Within BLYP, Ni2Si (Pnma) (remark: it relaxed far from the starting structure) is found to have a unit cell volume of 143.5 Å³, a number of formula units Z of 4 and a volume per atom of 11.96 Å³.

Nb2CN (#166) was studied in SevenNet-0 (machine-learned potential), where its unit cell volume (hexagonal axes, Z = 3) equals 135.8 Å³ and its volume per atom equals 11.32 Å³.

Within r2SCAN+U, LiScPuCl6 (#163) is found to have a unit cell volume (18 atoms) of 456.7 Å³.

Within PET-OMat-S (machine-learned potential), InGa3P2As2 (#156) is found to have a unit cell volume of 189.5 Å³ and a number of atoms in the cell of 8.

Ta5W3 (#155) was studied in EAM (force field), where its unit cell volume (hexagonal axes, Z = 3) equals 418.8 Å³.

Within r²SCAN, ScIn2AlN4 (#123) is found to have a unit cell volume of 91.80 Å³ and a number of formula units Z of 1.

Th3Ni (#63) was studied in r2SCAN+rVV10, where its unit cell volume equals 423.7 Å³, its number of atoms in the cell equals 16 and its volume per atom equals 26.48 Å³.

Within GGA-PBE, GaIn2BN4 (#8) is found to have a unit cell volume of 197.7 Å³ and a number of atoms in the cell of 16.